Computed values

| Formula | Symmetry | System | Theory | Work function φ [eV] |
|---|---|---|---|---|
| Ti6N5(10-1) | C2/m, no. 12 | outermost layer Ti, subsurface Ti4N5 | r2SCAN meta-GGA | 3.0 |